{"formula": "copper tin telluride Cu5Sn2Te7", "sg": "#5", "case": "(001)-oriented surface, outermost layer half a layer of Cu, subsurface Te", "xc": "r2SCAN+rVV10", "vertical relaxation of surface copper (negative towards the centre of the slab) [Å]": -1.87}